DFT results

Within PBEsol, AuCuSi (space group #216) is found to have a conventional cell volume (Z = 4) of 186.6 Å³. wurtzite GaN was studied in GFN1-xTB (tight binding), where its conventional cell volume equals 51.83 Å³ and its number of atoms in the cell equals 4. Within r²SCAN+rVV10, ordered PtTeSe1.5S2.5 (space group #1) is found to have a conventional cell volume (12 atoms) of 275.2 Å³ and a volume per atom of 22.93 Å³. Within r²SCAN, LiBaCa9Al (space group #119) is found to have a conventional cell volume of 950.2 Å³ and a number of formula units Z of 2. Within MACE-MPA-0+D3(BJ) (machine-learned potential), ordered Cd0.5Hg0.5Se0.75S0.25 (space group #5) is found to have a conventional cell volume (16 atoms) of 453.6 Å³ and a volume per atom of 28.35 Å³. FeOCl·H2O (space group P21) was studied in PBE, where its conventional cell volume (12 atoms) equals 196.8 Å³ and its volume per atom equals 16.40 Å³. Within PET-OMat-S (machine-learned potential), Cs2Sn2Cl3Br3 (space group P-4m2) is found to have a conventional cell volume of 385.6 Å³, a number of formula units Z of 1 and a volume per atom of 38.56 Å³. Within r²SCAN, Y3Ge (space group #62) is found to have a conventional cell volume (16 atoms) of 455.0 Å³ and a volume per atom of 28.44 Å³. WO3 (space group P-421m) was studied in r²SCAN+U, where its conventional cell volume equals 571.6 Å³ and its number of atoms in the cell equals 40. Within r²SCAN+rVV10, Ge3TeSe2 (space group P3m1) is found to have a conventional cell volume of 145.4 Å³ and a number of atoms in the cell of 6. NaCaAs (space group #216) was studied in PET-MAD-S 1.6 (machine-learned potential), where its conventional cell volume (12 atoms) equals 329.1 Å³ and its volume per atom equals 27.42 Å³. Within HISS, LiMg3Ge8 (space group #166) is found to have a conventional cell volume (hexagonal axes, 36 atoms) of 732.5 Å³ and a volume per atom of 20.35 Å³.